Simulation summary

formula & space group & theory & result \\
\hline
Zn3SeO6 & R-3 & r²SCAN+rVV10 & ρ$_{calc}$ 5.96 g cm⁻³; E$_{hull}$ (compound itself excluded from the hull) 35 meV per atom; cohesive energy of the solid 3.74 eV atom⁻¹ \\
Ta$_{5}$Ge & No. 115 & r2SCAN meta-GGA & ρ$_{calc}$ 15.46 g cm⁻³; E$_{hull}$ (compound itself excluded from the hull) 73 meV per atom; cohesive energy of the solid 7.43 eV atom⁻¹; total DOS at the Fermi energy 0.85 per eV per atom \\
SrGe2Br3Cl3 & Cm & r²SCAN+rVV10 & ρ$_{calc}$ 3.687 g cm⁻³; average nearest-neighbor distance 2.692 Å; lattice parameter a 17.02 Å; unit-cell parameter b 4.138 Å; c lattice constant 7.431 Å; lattice angle β of the conventional cell 94.80 degrees \\
Ga$_{2}$Al$_{5}$As$_{4}$Bi$_{3}$ & No. 160 & r2SCAN meta-GGA & ρ$_{calc}$ 5.356 g cm⁻³; average nearest-neighbor distance 2.530 Å; lattice parameter a 4.214 Å; c lattice constant 72.63 Å; mean distance d$_{avg}$ of the 4 nearest atoms from the As site 2.522 Å \\